DFT results

| crystal | space group | system | method | surface ionisation energy by G0W0 [eV] | surface electron affinity by G0W0 at the most stable face [eV] |
|---|---|---|---|---|---|
| BaGeN2 | Cmce | (010) surface | band alignment in G0W0 (on r²SCAN's bands) | 2.97 | -0.73 |